Calculated properties

SnTi2ZrRa4O12 (space group R-3m), start: r²SCAN, carriers: holes by G0W0 from r2SCAN, with spin-orbit coupling where it matters, averaged at 300 K, over all directions → mean hole mass by G0W0 1.02 mₑ